Pr2Ru3Ge5 (space group Ibam, No. 72) by r2SCAN meta-GGA → distance to the convex hull 0.0 meV atom⁻¹, density of states at the Fermi energy 0.16 per eV per atom, γ_bare 3.8 mJ/(mol K²), density ρ 8.58 g/cc
Y4Rh2Ir (space group R-3m) by r2SCAN meta-GGA → distance to the convex hull 44 meV atom⁻¹, E_coh per atom 5.72 eV per atom, density of states at the Fermi energy 0.50 per eV per atom, γ_bare 8.26 mJ/(mol K²), density ρ 7.93 g/cc, heat of formation with spin-orbit effects included -0.779 eV per atom
ordered SnTe0.5Se1.5 (space group Pmn21, No. 31) by r2SCAN+rVV10 → distance to the convex hull 30 meV atom⁻¹, E_coh per atom 3.28 eV per atom, density of states at the Fermi energy 0.03 per eV per atom, γ_bare 0.21 mJ/(mol K²), density ρ 5.99 g/cc, heat of formation with spin-orbit effects included -0.349 eV per atom
Fe6Rh5Pd (space group Immm, No. 71) by r2SCAN meta-GGA → distance to the convex hull 31 meV atom⁻¹, E_coh per atom 5.13 eV per atom, density of states at the Fermi energy 0.78 per eV per atom, γ_bare 22.0 mJ/(mol K²), density ρ 9.81 g/cc
LaScNi2 (space group R-3m) by r2SCAN meta-GGA → distance to the convex hull 112 meV atom⁻¹, E_coh per atom 4.58 eV per atom, density of states at the Fermi energy 0.79 per eV per atom, γ_bare 7.48 mJ/(mol K²), density ρ 6.23 g/cc
CaZn2Ga3 (space group Immm, No. 71) by r2SCAN meta-GGA → distance to the convex hull 128 meV atom⁻¹, E_coh per atom 2.50 eV per atom, density of states at the Fermi energy 0.34 per eV per atom, γ_bare 4.80 mJ/(mol K²), density ρ 5.64 g/cc
Ag2Sn2Bi (space group P4/mbm) by r2SCAN meta-GGA → distance to the convex hull 199 meV atom⁻¹, E_coh per atom 2.71 eV per atom, density of states at the Fermi energy 0.47 per eV per atom, γ_bare 5.50 mJ/(mol K²), density ρ 9.16 g/cc, heat of formation with spin-orbit effects included 0.206 eV per atom
K2ThPuTe4 (space group P2/m) by r2SCAN+rVV10 → distance to the convex hull 13 meV atom⁻¹, E_coh per atom 4.19 eV per atom, density of states at the Fermi energy 0.53 per eV per atom, γ_bare 9.92 mJ/(mol K²), density ρ 6.02 g/cc, heat of formation with spin-orbit effects included -1.424 eV per atom
CuTaS2 (space group P63/mmc, No. 194) by r2SCAN meta-GGA → distance to the convex hull 95 meV atom⁻¹, E_coh per atom 5.30 eV per atom, density of states at the Fermi energy 0.03 per eV per atom, γ_bare 0.32 mJ/(mol K²), density ρ 7.23 g/cc, heat of formation with spin-orbit effects included -0.858 eV per atom
CuSn2SeS3 (space group R-3m, No. 166) by r2SCAN meta-GGA → distance to the convex hull 50 meV atom⁻¹, E_coh per atom 3.52 eV per atom, density of states at the Fermi energy 0.39 per eV per atom, γ_bare 6.44 mJ/(mol K²), density ρ 5.12 g/cc, heat of formation with spin-orbit effects included -0.402 eV per atom
SrPdSi3 (space group I4mm, No. 107) by r2SCAN meta-GGA → distance to the convex hull 8 meV atom⁻¹, E_coh per atom 4.51 eV per atom, density of states at the Fermi energy 0.31 per eV per atom, γ_bare 3.70 mJ/(mol K²), density ρ 4.97 g/cc
Sr2Zn2Ga (space group C2/m, No. 12) by r2SCAN meta-GGA → distance to the convex hull 21 meV atom⁻¹, E_coh per atom 2.20 eV per atom, density of states at the Fermi energy 0.55 per eV per atom, γ_bare 6.50 mJ/(mol K²), density ρ 4.70 g/cc
Ca4AgAuN (space group Cmcm) by r2SCAN meta-GGA → distance to the convex hull 58 meV atom⁻¹, E_coh per atom 3.43 eV per atom, density of states at the Fermi energy 0.31 per eV per atom, γ_bare 5.18 mJ/(mol K²), density ρ 4.62 g/cc, heat of formation with spin-orbit effects included -0.662 eV per atom
SrPt3Ga6 (space group P21/m) by r2SCAN meta-GGA → distance to the convex hull 48 meV atom⁻¹, E_coh per atom 4.27 eV per atom, density of states at the Fermi energy 0.40 per eV per atom, γ_bare 9.5 mJ/(mol K²), density ρ 9.47 g/cc, heat of formation with spin-orbit effects included -0.669 eV per atom
PtAu3Bi6 (space group P21/c) by r2SCAN+rVV10 → distance to the convex hull 59 meV atom⁻¹, E_coh per atom 3.31 eV per atom, density of states at the Fermi energy 0.41 per eV per atom, γ_bare 9.6 mJ/(mol K²), density ρ 13.02 g/cc, heat of formation with spin-orbit effects included 0.040 eV per atom
Zr5AgSn3 (space group P63/mcm, No. 193) by r2SCAN meta-GGA → distance to the convex hull 13 meV atom⁻¹, E_coh per atom 5.12 eV per atom, density of states at the Fermi energy 0.69 per eV per atom, γ_bare 14.58 mJ/(mol K²), density ρ 7.81 g/cc, heat of formation with spin-orbit effects included -0.551 eV per atom
CoRuZnGa (space group I-4m2, No. 119) by r2SCAN meta-GGA → distance to the convex hull 111 meV atom⁻¹, E_coh per atom 3.95 eV per atom, density of states at the Fermi energy 0.40 per eV per atom, γ_bare 3.80 mJ/(mol K²), density ρ 9.44 g/cc
MgZn12 (space group I4/mmm, No. 139) by r2SCAN meta-GGA → distance to the convex hull 36 meV atom⁻¹, E_coh per atom 1.50 eV per atom, density of states at the Fermi energy 0.25 per eV per atom, γ_bare 7.5 mJ/(mol K²), density ρ 6.89 g/cc
ScMoB2 (space group Amm2, No. 38) by r2SCAN meta-GGA → distance to the convex hull 53 meV atom⁻¹, E_coh per atom 6.13 eV per atom, density of states at the Fermi energy 0.35 per eV per atom, γ_bare 3.36 mJ/(mol K²), density ρ 5.91 g/cc
LiSr2Pb2 (space group C2/m) by r2SCAN meta-GGA → distance to the convex hull 10 meV atom⁻¹, E_coh per atom 2.80 eV per atom, density of states at the Fermi energy 0.44 per eV per atom, γ_bare 5.15 mJ/(mol K²), density ρ 6.13 g/cc, heat of formation with spin-orbit effects included -0.677 eV per atom
ZrTi3Zn8 (space group P3m1) by r2SCAN meta-GGA → distance to the convex hull 4 meV atom⁻¹, E_coh per atom 2.94 eV per atom, density of states at the Fermi energy 0.49 per eV per atom, γ_bare 13.9 mJ/(mol K²), density ρ 6.88 g/cc
La2Ni3AuSi4 (space group P-4m2, No. 115) by r2SCAN meta-GGA → distance to the convex hull 24 meV atom⁻¹, E_coh per atom 5.15 eV per atom, density of states at the Fermi energy 0.46 per eV per atom, γ_bare 10.7 mJ/(mol K²), density ρ 7.52 g/cc, heat of formation with spin-orbit effects included -0.766 eV per atom
La6Au2C (space group P21/c) by r2SCAN meta-GGA → distance to the convex hull 4 meV atom⁻¹, E_coh per atom 4.72 eV per atom, density of states at the Fermi energy 0.87 per eV per atom, γ_bare 18.45 mJ/(mol K²), density ρ 7.56 g/cc, heat of formation with spin-orbit effects included -0.510 eV per atom
HfTi3P (space group Pnma) by r2SCAN meta-GGA → distance to the convex hull 70 meV atom⁻¹, E_coh per atom 5.44 eV per atom, density of states at the Fermi energy 0.78 per eV per atom, γ_bare 9.20 mJ/(mol K²), density ρ 6.89 g/cc, heat of formation with spin-orbit effects included -0.684 eV per atom
Sr2Mg15Al2 (space group R-3m, No. 166) by r2SCAN meta-GGA → distance to the convex hull 33 meV atom⁻¹, E_coh per atom 1.96 eV per atom, density of states at the Fermi energy 0.33 per eV per atom, γ_bare 14.8 mJ/(mol K²), density ρ 2.10 g/cc
CrRh4CuAl2 (space group P4/mmm) by r2SCAN meta-GGA → distance to the convex hull 13 meV atom⁻¹, E_coh per atom 5.19 eV per atom, density of states at the Fermi energy 0.36 per eV per atom, γ_bare 6.72 mJ/(mol K²), density ρ 9.16 g/cc
Sc4HfAu5 (space group P4/mmm, No. 123) by r2SCAN meta-GGA → distance to the convex hull 36 meV atom⁻¹, E_coh per atom 4.73 eV per atom, density of states at the Fermi energy 0.64 per eV per atom, γ_bare 15.2 mJ/(mol K²), density ρ 11.51 g/cc, heat of formation with spin-orbit effects included -0.802 eV per atom
BaInIrO6 (space group P312, No. 149) by r2SCAN meta-GGA → distance to the convex hull 123 meV atom⁻¹, E_coh per atom 4.67 eV per atom, density of states at the Fermi energy 0.62 per eV per atom, γ_bare 13.14 mJ/(mol K²), density ρ 6.22 g/cc, heat of formation with spin-orbit effects included -1.509 eV per atom
europium dicarbide (EuC2) (space group I4/mmm, No. 139) by r2SCAN meta-GGA → distance to the convex hull 37 meV atom⁻¹, E_coh per atom 5.99 eV per atom, density of states at the Fermi energy 0.82 per eV per atom, γ_bare 5.79 mJ/(mol K²), density ρ 5.82 g/cc
Hf4Bi2SbP (space group P-3m1) by r2SCAN meta-GGA → distance to the convex hull 66 meV atom⁻¹, E_coh per atom 5.11 eV per atom, density of states at the Fermi energy 0.26 per eV per atom, γ_bare 4.88 mJ/(mol K²), density ρ 11.53 g/cc, heat of formation with spin-orbit effects included -0.606 eV per atom
SnBi2Sb (space group R-3m) by r2SCAN+rVV10 → distance to the convex hull 82 meV atom⁻¹, E_coh per atom 2.76 eV per atom, density of states at the Fermi energy 0.55 per eV per atom, γ_bare 5.16 mJ/(mol K²), density ρ 8.76 g/cc, heat of formation with spin-orbit effects included 0.093 eV per atom
SrSnSi (space group C2/m, No. 12) by r2SCAN meta-GGA → distance to the convex hull 56 meV atom⁻¹, E_coh per atom 3.71 eV per atom, density of states at the Fermi energy 0.14 per eV per atom, γ_bare 0.99 mJ/(mol K²), density ρ 4.49 g/cc, heat of formation with spin-orbit effects included -0.473 eV per atom